DFT results

[r2SCAN+rVV10] In₂TeSe₂ (C2/m): monolayer EA = 4.76 eV, layer thickness between outermost atomic planes = 8.04 Å, centre-to-centre layer separation in the crystal = 10.40 Å, minimum interatomic separation between neighbouring layers = 3.78 Å
[r2SCAN+U] VO(H2PO4)2 (P4/ncc): rate of change of the band gap with pressure = -66.6 meV/GPa, computed volume deformation potential of the band gap aV = 3.06 eV, computed aV (lowest direct gap) = 3.02 eV, d ln μ/d ln V of the magnetic moment μ = 0.22, K = 45.9 GPa
[optPBE-vdW] CaCo₂P₂ (I4/mmm): average volume per atom = 14.4 A^3/atom
[r²SCAN] Sc6AuAl5 (Cmmm) (remark: metallic, and in good metals electrons carry most of the heat): K/G = 2.60, compressional wave velocity = 5.49 km s⁻¹, shear wave velocity = 2.77 km s⁻¹, mean sound velocity vm = 3.11 km s⁻¹, Debye temperature (ΘD) = 344 K, lower limit of lattice thermal conductivity = 0.85 W/m-K
[r²SCAN] LaBS₃ (P2₁/m), T/K = 300: phonon thermal conductivity (κph) = 0.94 W/m-K, lattice thermal conductivity κ_pure of isotopically pure material = 0.98 W/m-K, lattice thermal conductivity including grain-boundary scattering (100 nm grains) = 0.87 W/m-K, lattice thermal diffusivity αL = 0.61 mm²/s, volumetric heat capacity at constant volume = 1.55 MJ/(m³ K), heat-capacity-weighted mean anharmonic linewidth relative to frequency (%) = 6.9
[r²SCAN] Nb₂Ru₃Ge₂ (R3m), T/K = 600: κL ∥ a (within one 100 nm grain) = 5.5 W/m-K, lattice contribution to the thermal conductivity along b within one grain of size 100 nm = 5.5 W/m-K, phonon thermal conductivity in the c direction inside one 100 nm grain = 4.5 W/m-K
[r2SCAN+rVV10] Zr(101̄0)/NiSb₂(010) junction: work of separation (WoS) = 3.52 J m-2, shortest nearest-neighbour distance across the interface = 2.74 Å, V_CPD = -0.83 eV
[r2SCAN+U] LiMnVO4 (Cmcm): magnitude of e²qQ/h at the Mn site = 14.0 MHz, maximum manganese nuclear quadrupole resonance (NQR) frequency = 4.08 MHz, principal EFG component Vzz at the V site = 2.03 ×10²¹ V/m², quadrupole asymmetry parameter for vanadium = 0.35, magnitude of e²qQ/h at the V site = 2.55 MHz, maximum vanadium nuclear quadrupole resonance (NQR) frequency = 0.540 MHz